DFT-r2SCAN gives orthorhombic Zr$_{4}$NbSi$_{4}$ (space group Pnma, no. 62) a conventional cell volume of 644.0 Å³ and a number of formula units Z of 4.